Within MACE-MPA-0+D3(BJ) (machine-learned potential), Ga2O3 (space group R3m) is found to have a cell volume V (hexagonal axes) of 156.0 Å³ and a number of atoms in the cell of 15.
TiNb2TaO8 (space group Pm) was studied in PBEsol, where its unit-cell volume (Z = 1) equals 136.5 Å³ and its volume per atom equals 11.38 Å³.
Sc2InAl2N5 (space group R-3m) was studied in PET-MAD-S 1.6+D3(BJ) (machine-learned potential), where its unit cell volume (hexagonal axes) equals 305.9 Å³, its number of atoms in the cell equals 30 and its volume per atom equals 10.20 Å³.
NiC (space group P-3m1) was studied in r²SCAN+rVV10, where its volume of the conventional unit cell equals 80.72 Å³ and its number of formula units Z equals 4.
Within r²SCAN+U, Co3MnF12 (space group P-1) is found to have a unit cell volume of 191.4 Å³ and a number of formula units Z of 1.
Within SevenNet-l3i5 (machine-learned potential), AuCu9Sn2 (space group P3m1) is found to have a unit cell volume of 179.4 Å³ and a number of atoms in the cell of 12.
NiMnS2 (space group Pnnm) was studied in r²SCAN+rVV10, where its cell volume (Z = 2) equals 122.3 Å³ and its volume per atom equals 15.29 Å³.
Within r2SCAN, VNi4P2 (space group P42/mnm) is found to have a cell volume V of 160.9 Å³, a number of atoms in the cell of 14 and a volume per atom of 11.49 Å³.
Y2NBi (space group P4/nmm) was studied in PBEsol, where its unit cell volume equals 181.4 Å³ and its number of formula units Z equals 2.
K2SnH6 (space group P-3m1) was studied in MACE-MPA-0 (machine-learned potential), where its unit-cell volume equals 138.0 Å³ and its number of formula units Z equals 1.
AgIO3 (space group R3m) was studied in SevenNet-0+D3(BJ) (machine-learned potential), where its conventional cell volume (hexagonal axes, 15 atoms) equals 246.5 Å³.
Within r2SCAN, anatase TiO2 (space group I41/amd) is found to have a conventional cell volume of 137.6 Å³, a number of atoms in the cell of 12 and a volume per atom of 11.47 Å³.
Within r2SCAN, CdAsO2Cl (space group P21/m) is found to have a cell volume V of 169.5 Å³ and a number of formula units Z of 2.
Pb2CuWO6 (space group I4/m) was studied in PET-MAD-S 1.6 (machine-learned potential), where its cell volume V equals 256.1 Å³ and its number of atoms in the cell equals 20.
rock-salt KH was studied in PBE, where its volume of the unit cell equals 184.6 Å³ and its number of atoms in the cell equals 8.
Within PBEsol+D3, Ga2TeSe (space group Pnma) is found to have a volume of the conventional unit cell of 426.4 Å³ and a number of formula units Z of 4.
Ge3Si (space group P63mc) was studied in SevenNet-l3i5 (machine-learned potential), where its cell volume (8 atoms) equals 182.7 Å³.
InGa2As3 (space group P63mc) was studied in SevenNet-l3i5+D3(BJ) (machine-learned potential), where its unit cell volume equals 297.7 Å³ and its number of atoms in the cell equals 12.
Within MACE-MPA-0 (machine-learned potential), Li8SnWO8 (space group P-1) is found to have a unit-cell volume of 209.2 Å³ and a number of formula units Z of 1.
LiCu2PS4 (space group Pmn21) was studied in r2SCAN, where its unit cell volume equals 303.5 Å³ and its number of formula units Z equals 2.
Within PBE+D3(BJ), ZrWS4 (space group P-6m2) is found to have a unit cell volume of 115.7 Å³, a number of atoms in the cell of 6 and a volume per atom of 19.28 Å³.
Ba2GaAl (space group R3m) was studied in rVV10, where its unit cell volume (hexagonal axes, 12 atoms) equals 474.1 Å³.
B11 TiAg (space group P4/nmm) was studied in PBEsol, where its unit-cell volume (Z = 2) equals 66.39 Å³ and its volume per atom equals 16.60 Å³.
KCd4As3 (space group R-3m) was studied in PBEsol, where its conventional cell volume (hexagonal axes, 24 atoms) equals 616.7 Å³.
Within r2SCAN, Zn2SSe (space group Cmc21) is found to have a cell volume of 337.9 Å³ and a number of formula units Z of 4.
Within PET-OMat-S (machine-learned potential), NbCu (space group P4/mmm) is found to have a unit cell volume of 30.34 Å³ and a number of atoms in the cell of 2.
Bi2Si2O7 (space group P-1) was studied in PBE, where its volume of the conventional unit cell equals 156.1 Å³ and its number of formula units Z equals 1.
Within r2SCAN, EuV2O6 (space group C2/m) is found to have a volume of the conventional unit cell (18 atoms) of 264.8 Å³.
MnO(OH) (space group P212121) was studied in r²SCAN+U, where its unit cell volume equals 132.3 Å³, its number of formula units Z equals 4 and its volume per atom equals 8.270 Å³.
Y2HfNb (space group Pmm2) was studied in PBEsol, where its volume of the conventional unit cell equals 96.62 Å³ and its number of formula units Z equals 1.
Li2SrPbP2 (space group P-3m1) was studied in r2SCAN, where its conventional cell volume equals 128.3 Å³ and its number of formula units Z equals 1.
CaPdAlGe (space group R3m) was studied in r2SCAN, where its volume of the unit cell (hexagonal axes) equals 249.7 Å³, its number of atoms in the cell equals 12 and its volume per atom equals 20.81 Å³.